Within r2SCAN with HSE06 band edges, magnesium substituting for copper (MgCu) in SrCuScSe3 in P21/m, No. 11 is found to have a transition level ε(+1/0) measured from the VBM of 1.27 eV and a donor ionization energy (+1/0) of 0.03 eV.
ZrNi5As in P4/mmm, No. 123 was studied in SevenNet-0 (machine-learned potential), where its Hill shear modulus equals 45.11 GPa, its Hill-averaged Young's modulus equals 124.7 GPa, its single-crystal elastic constant C11 equals 207.7 GPa, its single-crystal elastic constant C12 equals 153.9 GPa, its single-crystal elastic constant C13 equals 159.2 GPa and its single-crystal elastic constant C33 equals 220.1 GPa.
Electron carriers in BaCu2SiTe4 in I222, No. 23 was studied in r2SCAN with spin–orbit coupling (remark: The undoped crystal's own electrons and holes change the coefficient by 10 μV/K or more up to 10¹⁸ per cm³ at 300 K, up to 10¹⁹ at 600 K and up to 10¹⁹ at 900 K, and the second set's often at heavier doping and lower temperature too. Those values hang on the gap, and on giving electrons and holes the same relaxation time. r2SCAN usually makes a gap too narrow. HSE06 gives these bands a gap of 0.59 eV), where its maximum PF/τ at 300 K equals 2.3 ×10¹⁰ W/(m K² s), its maximum PF/τ at 600 K equals 6.2 ×10¹⁰ W/(m K² s) and its maximum PF/τ at 900 K equals 11 ×10¹⁰ W/(m K² s).
MoO3 in Pnma, No. 62 was studied in r2SCAN, where its electric field gradient (EFG) Vzz at molybdenum nuclei equals -9.05 ×10²¹ V/m², its (Vxx − Vyy)/Vzz at the Mo site equals 0.81, its abs(CQ) for Mo equals 4.81 MHz and its position of the highest-frequency peak in the molybdenum NQR spectrum equals 1.31 MHz.
Antisite indium on the silver sublattice (InAg) in AgInGeTe4 in I-4, No. 82 was studied in r2SCAN+rVV10 with HSE06 band edges, where its number of unpaired electrons in the +2 charge state equals 0.00 and its number of unpaired electrons in the +1 charge state equals 1.
Within r2SCAN and r2SCAN+rVV10, AgOCN in P21/m, No. 11 is found to have a highest infrared-active longitudinal optical mode frequency of 2347 cm-1.
a ScN (100)/ferroelectric orthorhombic ZrO2 (100) heterostructure was studied in r2SCAN+rVV10 with HSE06 band edges, where its VBM of ScN relative to ZrO2 equals 2.53 eV and its CBM of ScN relative to ZrO2 equals -2.05 eV.
SrPdPtSn2 in I-4m2, No. 119 was studied in r2SCAN, where its Sr 4d contribution to N(EF) in states per eV per Sr atom equals 0.47, its Pd 4d contribution to N(EF) in states per eV per Pd atom equals 0.29, its Pt 5d contribution to N(EF) in states per eV per Pt atom equals 0.36, its Sn 5s contribution to N(EF) in states per eV per Sn atom equals 0.060 and its Sn 5p contribution to N(EF) in states per eV per Sn atom equals 0.50.